Calculated properties

With r²SCAN, we obtain for ScRh₂Sb (Fm3̄m, no. 225) an enthalpy of formation of -0.82 eV atom⁻¹.

With r2SCAN+rVV10, we obtain for CsNaTiBr₆ (P312, no. 149) a mean Bader effective charge QB of Cs of 0.88 e, a mean Bader effective charge QB of Na of 0.87 e, a mean Bader effective charge QB of Ti of 1.97 e and a mean Bader effective charge QB of Br of -0.62 e.

Calculations on SrGe₃S₄ (Pm, no. 6) with r²SCAN yield a powder SHG coefficient of 14.1 pm/V, a maximum second-order NLO coefficient d for co-polarized fundamental and SH waves of 24.1 pm/V and a Miller's rule coefficient Δ of 0.021 pm/V.

With r2SCAN+D3(BJ)-ATM, we obtain for a (110)-oriented surface of La₃AgO₆ (P2/m, no. 10) (d_slab = 6.4 Å) a calculated minimum vertical band gap of 1.671 eV.

Calculations on Y2Fe2Al2C (C2/m) with r²SCAN yield a mean Bader effective charge QB of Y of 1.65 e, a mean Bader effective charge QB of Fe of -0.59 e, a mean Bader effective charge QB of Al of -0.20 e and a mean Bader effective charge QB of C of -1.73 e.

Calculations on La₃MnGaS₇ (P6₃, no. 173) (temperature: 300 K) with r²SCAN yield a κ_lat (a axis) of 1.6 W/m-K, a lattice thermal conductivity along the b axis of 1.6 W/m-K and a κL along c of 2.4 W/m-K.

With r2SCAN+U, we obtain for NiIrAsO₆ (P3̄1c, no. 163) a C11 of 357 GPa, a C12 of 169 GPa, a C13 of 88.2 GPa, a C33 of 192 GPa, a C44 of 72.3 GPa and a C15 of -5.9 GPa.

With r²SCAN, we obtain for a statistically disordered mixed crystal of SnₓIr₁₋ₓO₂ (x = 0.5) (P4₂/mnm, no. 136) an average volume per atom of 11.4 Å3/atom.

Calculations on Y₆NiSi₂S₁₄ (P3, no. 143) (temperature: 300 K) with r²SCAN yield a κ_lat (a axis) of 1.7 W/m-K, a lattice thermal conductivity along the b axis of 1.7 W/m-K and a κL along c of 1.9 W/m-K.

With r2SCAN+rVV10, we obtain for C12H10AgN3O5 (C2) a number of electrons in occupied 4d states per Ag atom of 9.8, a silver 4d band centre (filled states only, valence band top at zero) of -1.89 eV, a number of electrons in occupied 2p states per C atom of 2.6, a carbon 2p band centre (filled states only, valence band top at zero) of -5.67 eV, a number of electrons in occupied 2p states per O atom of 4.5 and an oxygen 2p band centre (filled states only, valence band top at zero) of -3.73 eV.

With r²SCAN, we obtain for Rb₃AuH₆ (I4/mmm, no. 139) a non-SOC r2SCAN band gap of 1.62 eV.

Calculations on C26H32Cd2N6O12 (P-1) with r2SCAN+rVV10 yield a C11 of 19.5 GPa, a C12 of 14.9 GPa, a C13 of 8.8 GPa, a C22 of 46.5 GPa, a C23 of 17.5 GPa and a C33 of 39.6 GPa.

Calculations on KBaRhO₃ (C2/m, no. 12) with r²SCAN yield a mean-field transition temperature TMF of 59 K, a θCW of -105 K, a bandwidth of spin-wave excitations of 15 meV and a spin-wave velocity along the fastest direction of 7.3 km s⁻¹.

With GGA-PBEsol, we obtain for NbNi₂ (P6₃/mmc, no. 194) an enthalpy of formation of -0.22 eV atom⁻¹.

Calculations on Ba2BiScO6 (Fm-3m) with r²SCAN yield a highest infrared-active longitudinal optical mode frequency of 672 1/cm.

With HSE, we obtain for C₄H₈N₂O₄ (Pbca, no. 61) a calculated bandgap energy of 6.43 eV.

With r²SCAN, we obtain for Rb₂AgBiBr₆ (Fm3̄m, no. 225) (uniaxially strained by +1% along [111]) a strain energy of 0.187 meV per atom and a uniaxial stress σ (positive in tension) of 0.181 GPa.

Calculations on FeOSe (P2₁/c, no. 14) with r2SCAN+U and HSE06 yield a frequency of the strongest IR mode of 513 1/cm, a highest infrared intensity among the vibrational modes of 335 km/mol, a total intensity of the IR-active modes of 1306 km/mol and a highest infrared-active longitudinal optical mode frequency of 564 1/cm.

Calculations on WMn3B4 (Pm) with r²SCAN yield a net spin magnetic moment including spin–orbit interaction of 7.18 μB per formula unit.

With r²SCAN, we obtain for Nb4VRu5 (P4/mmm) a Re εr at 633 nm wavelength of 6.8 and an imaginary dielectric function ε2(633 nm) of 33.

Calculations on Ti₅Cr (Cmmm, no. 65) with r²SCAN yield a resistivity–mean free path product along the worst axis of 18.5 ×10⁻¹⁶ Ω m².

With r²SCAN, we obtain for WFe₂Ni (P4/mmm, no. 123) a magnitude of ms(W) with SOC of 0.62 Bohr magnetons, a magnitude of ms(Fe) with SOC of 1.74 Bohr magnetons, a magnitude of ms(Ni) with SOC of 0.39 Bohr magnetons and a net spin magnetic moment including spin–orbit interaction of 2.07 μB per formula unit.

With r2SCAN+rVV10, we obtain for MgNbRuAl (F4̄3m, no. 216) (remark: doubtful: it includes the strain energy of another functional's geometry) an enthalpy of formation of -0.37 eV atom⁻¹.

Calculations on NbP₄S₁₀Cl₅ (P1̄, no. 2) with r2SCAN+rVV10 shifted to the HSE06 gap yield a n(0) of 2.31, an electronic part of the relative permittivity (εel) of 5.32, an optical constant n at 589 nm of 2.54, a Δn (long-wavelength limit) of 0.053, a birefringence at a wavelength of 589 nm of 0.128 and an E_onset (direct absorption, α = 1/μm) of 2.11 eV.